formula, symmetry, theory, lightness (L*), CIE a*, CIELAB yellow-blue coordinate b*, chroma C*
Nb2Pd, P4/nmm, DFT-r2SCAN, 82, 0.00, 4, 4
InMg2Zn, P4/mmm, DFT-r2SCAN, 91, -3, -3, 4
Ca2In3Pd2, C2/m, DFT-r2SCAN, 80, -1, 6, 6
TiNiPtAl, F-43m, DFT-r2SCAN, 74, 2, -1, 2
Ca2GaIn3Ir2, Cm, DFT-r2SCAN, 76, 2, 3, 4
AuGa3Ge4Sr2, P-4m2, DFT-r2SCAN, 79, -1, -1, 1
GePdSc2, P2_1/m, DFT-r2SCAN, 77, 0.00, 10, 10
Hf2Zr3Al, Pmc21, DFT-r2SCAN, 81, 0.00, 0.00, 0.00
AlNb5W4, P4/mmm, DFT-r2SCAN, 82, 1, 3, 3
AlCaPdSi2, I-4m2, DFT-r2SCAN, 72, 2, -4, 4
Al2CuRh, P4/mmm, DFT-r2SCAN, 71, 20, 8, 22
AlAu2Hf2InPd2, P-4m2, DFT-r2SCAN, 72, 4, 5, 6
Ta3Ti2W2, C2/m, DFT-r2SCAN, 77, 2, 3, 4
Hf2Mg2Sc3, Cmmm, DFT-r2SCAN, 79, 1, 0.00, 1
Ni3Zn4, P6_3/m, DFT-r2SCAN, 79, 2, 11, 11
BiIn6Mg5, Immm, DFT-r2SCAN, 94, 0.00, 1, 1